Computed values

We ran r2SCAN meta-GGA on RuRh6Zn (P4/mmm) and found that its field gradient Vzz (Ru) is -0.34 ×10²¹ V/m², its field gradient's asymmetry (Ru) is 0.00, its quadrupole coupling size (Ru) is 3.79 MHz, its highest NQR line (Ru) is 1.14 MHz, its field gradient Vzz (Zn) is 1.01 ×10²¹ V/m² and its field gradient's asymmetry (Zn) is 0.00.
We ran r2SCAN meta-GGA on CaPd2SbH (Cmcm) and found that its field gradient Vzz (Ca) is 0.73 ×10²¹ V/m², its field gradient's asymmetry (Ca) is 0.07, its quadrupole coupling size (Ca) is 0.716 MHz, its highest NQR line (Ca) is 0.153 MHz, its field gradient Vzz (Pd) is -4.66 ×10²¹ V/m² and its field gradient's asymmetry (Pd) is 0.56.
When MoFeB (Pnma) is calculated with r2SCAN meta-GGA, the field gradient Vzz (B) is -0.14 ×10²¹ V/m², the field gradient's asymmetry (B) is 0.14, the quadrupole coupling size (B) is 0.134 MHz and the highest NQR line (B) is 0.067 MHz.
We ran r2SCAN meta-GGA on ordered Sr0.875Ca0.125TiO3 (Pm-3m) and found that its field gradient Vzz (Ca) is 0.00 ×10²¹ V/m², its field gradient Vzz (Ti) is -0.137 ×10²¹ V/m², its field gradient's asymmetry (Ti) is 0.00, its quadrupole coupling size (Ti) is 0.815 MHz and its highest NQR line (Ti) is 0.175 MHz.